Computed values

When CaYRh$_2$Ga (Imm2, No. 44) is calculated with DFT (r2SCAN), the stiffness coefficient c$_{44}$ is 21.1 GPa, the stiffness coefficient c$_{55}$ is 35.0 GPa and the stiffness coefficient c$_{66}$ is 49.4 GPa.

We ran r2SCAN+rVV10 on InBr$_2$I (P$\bar{1}$, No. 2) (external pressure of 2 GPa) and found that its calculated band gap is 2.35 eV.

When amorphous Al56P24Si13La7 oxide is calculated with r2SCAN+rVV10 (remark: a learned potential made the glass; this method failed its lab check; its conductivities tend to be low), the thermal conductivity at 100 K from Allen-Feldman theory is 0.425 W/(m K), the thermal conductivity at 150 K from Allen-Feldman theory is 0.610 W/(m K), the thermal conductivity at 200 K from Allen-Feldman theory is 0.745 W/(m K), the thermal conductivity at 250 K from Allen-Feldman theory is 0.844 W/(m K), the thermal conductivity at 400 K from Allen-Feldman theory is 1.01 W/(m K) and the thermal conductivity at 500 K from Allen-Feldman theory is 1.07 W/(m K).

When YZr$_3$ (P6$_3$/mmc, No. 194) is calculated with DFT (r2SCAN), the room-temperature resistivity is 49.7 μΩ cm.

When Hf$_2$ZrC$_2$ (R$\bar{3}$m, No. 166) is calculated with DFT (r2SCAN), the optical dielectric constant (real part, 633 nm) is 7.8 and the imaginary part of the dielectric constant at a wavelength of 633 nm is 15.

When AmPO4 (P21/c) is calculated with DFT (r2SCAN), the ΔE$_f$ is -3.00 eV/atom.

We ran MACE-MPA-0 (machine-learned potential) on MgNi$_2$Al (P4/mmm, No. 123) (uniaxial strain ε = +0.75% along [110]) and found that its softest optical mode frequency at q = 0 (negative if unstable) is 141.3 cm^-1.

When SnNb$_3$O$_6$ (P6$_3$/mcm, No. 193) is calculated with DFT (r2SCAN), the stiffness coefficient c$_{11}$ is 340 GPa, the stiffness coefficient c$_{12}$ is 101 GPa, the stiffness coefficient c$_{13}$ is 27.7 GPa, the stiffness coefficient c$_{33}$ is 189 GPa and the stiffness coefficient c$_{44}$ is 18.6 GPa.